## Tb2Ni2Zn (Immm)
r2SCAN, with independent particles results
extinction coefficient κ of the film at a wavelength of 248 nm: 1.98
n_film(248 nm): 1.32

## Ti2VO4 (C2/m)
r2SCAN+U with the gap of HSE06, with independent particles results
extinction coefficient κ of the film at a wavelength of 248 nm: 0.45
n_film(248 nm): 2.25